First-principles data

crystal  symmetry  case  theory  result
AlSiP3  Pnma  Se on P's site, site 4c at 0.11 0.25 0.09  hybrid DFT (HSE06)  (+1/0) charge transition level above the VBM 0.86 eV; (+1/0) charge transition level below the CBM 0.01 eV
CsSiB<sub>3</sub>O<sub>7</sub>  No. 33  -  DFT (r2SCAN)  powder SHG coefficient 0.47 pm/V; d<sub>max</sub> for E(2ω) ∥ E(ω) 0.81 pm/V; Miller's rule coefficient Δ 0.169 pm/V